## Li2GdYF8 [I-4]
r2SCAN results
depth of the opposite-spin valence-band top below the VBM: 0.37 eV

## Li2NdGdF8 [I-4]
r2SCAN results
depth of the opposite-spin valence-band top below the VBM: 0.32 eV